{"compound": "MgZr2Ir2", "space_group": "Immm", "method": "r2SCAN", "E_form [eV per atom]": -0.75}
{"compound": "Zr₂S₂SeTe", "space_group": "P3m1, #156", "method": "LDA+SOC", "remark": "doubtful: it includes the strain energy of another functional's geometry", "E_form [eV per atom]": -1.38}
{"compound": "ZrMoO5", "space_group": "C2/c", "method": "LDA", "remark": "doubtful: it includes the strain energy of another functional's geometry", "E_form [eV per atom]": -2.69}
{"compound": "CuRu₂NbTa₂", "space_group": "P4mm, #99", "method": "PBEsol", "E_form [eV per atom]": -0.12}
{"compound": "AlAuCu", "space_group": "Ama2, #40", "method": "r2SCAN", "E_form [eV per atom]": -0.29}
{"compound": "C₃₈H₃₂F₂N₂Si₂", "space_group": "P-1, #2", "method": "r2SCAN+rVV10", "E_form [eV per atom]": -0.10}
{"compound": "Zr₃Hf₄ScN₈", "space_group": "R-3m, #166", "method": "r2SCAN", "E_form [eV per atom]": -1.97}
{"compound": "AlZnIrCo", "space_group": "F-43m, #216", "method": "r2SCAN", "E_form [eV per atom]": -0.47}
{"compound": "AlRh₂LaCa", "space_group": "Imm2, #44", "method": "r2SCAN", "E_form [eV per atom]": -0.78}
{"compound": "TaFeGe", "space_group": "Pnma", "method": "r2SCAN", "E_form [eV per atom]": -0.28}
{"compound": "K2EuGeSe5", "space_group": "P21/c", "method": "revPBE+D3", "E_form [eV per atom]": -1.07}
{"compound": "PaBa₃K₄O₈", "space_group": "C2/m, #12", "method": "r2SCAN", "E_form [eV per atom]": -2.49}
{"compound": "hafnium trifluoride", "space_group": "Pm-3m, #221", "method": "r2SCAN+rVV10", "E_form [eV per atom]": -3.43}
{"compound": "Co2NiSn3", "space_group": "C2/m", "method": "LDA", "remark": "doubtful: it includes the strain energy of another functional's geometry", "E_form [eV per atom]": 0.17}
{"compound": "TcReO₆", "space_group": "P4/mmm, #123", "method": "r2SCAN", "E_form [eV per atom]": -1.63}
{"compound": "nickel carbide", "space_group": "P6₃22, #182", "experiment": "Ni3C (R-3c): formation enthalpy = 9 kcal/mol, or 0.098 eV/atom (298 K, approximate)", "method": "r2SCAN-L", "remark": "doubtful: it includes the strain energy of another functional's geometry", "E_form [eV per atom]": 0.04}
{"compound": "LuLi₃At₆", "space_group": "C2/m, #12", "method": "r2SCAN+rVV10", "E_form [eV per atom]": -1.19}
{"compound": "Ta2W6NbCo", "space_group": "Amm2", "method": "HSE06", "remark": "doubtful: it includes the strain energy of another functional's geometry", "E_form [eV per atom]": -0.02}
{"compound": "C14H16F3NO2", "space_group": "P-1", "method": "r2SCAN+rVV10", "E_form [eV per atom]": -0.39}
{"compound": "Al₃Pd₅", "space_group": "Cmmm, #65", "method": "r2SCAN+rVV10", "remark": "doubtful: it includes the strain energy of another functional's geometry", "E_form [eV per atom]": -0.84}
{"compound": "Tl₂H₂TeSe", "space_group": "P-1, #2", "method": "N12", "remark": "doubtful: it includes the strain energy of another functional's geometry", "E_form [eV per atom]": -0.02}
{"compound": "NdCdGa", "space_group": "P63mc", "method": "r2SCAN", "E_form [eV per atom]": -0.60}
{"compound": "Hf₃N", "space_group": "P6₃22, #182", "method": "PBEsol", "E_form [eV per atom]": -1.03}
{"compound": "PdTi4S8", "space_group": "F-43m", "method": "r2SCAN", "E_form [eV per atom]": -1.37}